Calculated properties

* Hf2Ti3In3 [Immm, #71]: r2SCAN calculated band gap including spin-orbit coupling 0.00 eV
* Sr2Ge2Sb [P4/mbm, #127]: r2SCAN+rVV10 calculated band gap including spin-orbit coupling 0.00 eV
* FeRhIrPt [Pmmm, #47]: r2SCAN calculated band gap including spin-orbit coupling 0.00 eV
* YbNiGa [Pnma, #62]: r2SCAN calculated band gap including spin-orbit coupling 0.00 eV
* MnAu2Zn [Fm-3m, #225]: r2SCAN calculated band gap including spin-orbit coupling 0.00 eV
* K2Hg2Bi [Immm, #71]: r2SCAN+rVV10 calculated band gap including spin-orbit coupling 0.00 eV
* Sr2CaSn9 [P4/mmm, #123]: r2SCAN calculated band gap including spin-orbit coupling 0.00 eV
* Ba4AgAu [C2/c, #15]: r2SCAN+rVV10 calculated band gap including spin-orbit coupling 0.00 eV
* Ta4Nb3 [R-3m, #166]: r2SCAN calculated band gap including spin-orbit coupling 0.00 eV
* Zn0.75Mg0.25GeO3 [R-3, #148], random mixed crystal: HSE06 calculated band gap including spin-orbit coupling 4.70 eV, calculated direct gap Eg^dir 4.96 eV, calculated bowing parameter b of the energy gap 0.54 eV
* Ag3ReBr2Cl6 [C2/m, #12]: r2SCAN+rVV10 calculated band gap including spin-orbit coupling 0.00 eV
* MgMo0.5Cr0.5O4 [C2/m, #12], random mixed crystal: HSE06 calculated band gap including spin-orbit coupling 3.95 eV
* La3BiSe2 [P-3m1, #164]: HSE06 calculated band gap including spin-orbit coupling 0.00 eV
* CaCu5-type YbCu5: r2SCAN calculated band gap including spin-orbit coupling 0.00 eV